We ran r2SCAN on Y₃AuC₂ in P6₃/mmc and found that its yttrium 4d occupation number per atom is 1.9, its gold 5d occupation number per atom is 9.7, its DOS-weighted average of E − EF over occupied Au 5d states is -4.66 eV, its carbon 2p occupation number per atom is 3.4 and its DOS-weighted average of E − EF over occupied C 2p states is -1.00 eV. When K₂Pt(NO₂)₄Cl₂ in P2₁/c is calculated with r2SCAN, the chlorine 3p occupation number per atom is 5.5, the centre of gravity of the occupied Cl 3p states with respect to the top of the valence band is -1.78 eV, the oxygen 2p occupation number per atom is 4.4 and the centre of gravity of the occupied O 2p states with respect to the top of the valence band is -3.66 eV. When Pr₄O₄(PO₄)Cl in Pmn2₁ is calculated with r2SCAN, the chlorine 3p occupation number per atom is 5.6 and the centre of gravity of the occupied Cl 3p states with respect to the top of the valence band is -1.49 eV. We ran r2SCAN+rVV10 on Eu(NH₃)₂Br₂ in C2/m and found that its hydrogen 1s occupation number per atom is 0.5, its centre of gravity of the occupied H 1s states with respect to the top of the valence band is -9.79 eV, its bromine 4p occupation number per atom is 5.5 and its centre of gravity of the occupied Br 4p states with respect to the top of the valence band is -4.87 eV. When Ag₂HgSnSe₂S₂ in Fmm2 is calculated with r2SCAN+rVV10, the tin 5p occupation number per atom is 2.0, the selenium 4p occupation number per atom is 4.7, the DOS-weighted average of E − EF over occupied Se 4p states is -2.90 eV, the sulfur 3p occupation number per atom is 4.8 and the DOS-weighted average of E − EF over occupied S 3p states is -3.35 eV. We ran r2SCAN+rVV10 on RbLuMnS₃ in Cmcm and found that its rubidium 4p occupation number per atom is 6.0, its centre of gravity of the occupied Rb 4p states with respect to the top of the valence band is -10.52 eV, its lutetium 5d occupation number per atom is 2.0, its lutetium 4f occupation number per atom is 14, its centre of gravity of the occupied Lu 4f states with respect to the top of the valence band is -4.11 eV and its manganese 3d occupation number per atom is 5.4. We ran r2SCAN on NbV2Ga4 in I4/mmm and found that its gallium 4p occupation number per atom is 2.3 and its DOS-weighted average of E − EF over occupied Ga 4p states is -3.90 eV. When ZrRhIrZn in F4̄3m is calculated with r2SCAN, the zinc 3d occupation number per atom is 10 and the DOS-weighted average of E − EF over occupied Zn 3d states is -7.32 eV. When CaMg₄Cu in Pmma is calculated with r2SCAN, the copper 3d occupation number per atom is 9.9 and the DOS-weighted average of E − EF over occupied Cu 3d states is -3.23 eV. When CaPd₆Sn₄ in P6̄m2 is calculated with r2SCAN, the palladium 4d occupation number per atom is 9.4, the DOS-weighted average of E − EF over occupied Pd 4d states is -3.38 eV, the tin 5s occupation number per atom is 1.4, the DOS-weighted average of E − EF over occupied Sn 5s states is -7.93 eV, the tin 5p occupation number per atom is 2.8 and the DOS-weighted average of E − EF over occupied Sn 5p states is -3.51 eV. We ran r2SCAN on Rh₂PtSn in P4/mmm and found that its rhodium 4d occupation number per atom is 8.3, its DOS-weighted average of E − EF over occupied Rh 4d states is -2.42 eV, its platinum 5d occupation number per atom is 8.9, its DOS-weighted average of E − EF over occupied Pt 5d states is -3.52 eV, its tin 5s occupation number per atom is 1.4 and its DOS-weighted average of E − EF over occupied Sn 5s states is -8.06 eV. When La₂NiIr₄Sn₃ in P4̄m2 is calculated with r2SCAN, the lanthanum 5d occupation number per atom is 2.1, the DOS-weighted average of E − EF over occupied La 5d states is -2.62 eV, the lanthanum 4f occupation number per atom is 0.2, the DOS-weighted average of E − EF over occupied La 4f states is -1.84 eV, the nickel 3d occupation number per atom is 8.8 and the DOS-weighted average of E − EF over occupied Ni 3d states is -1.63 eV.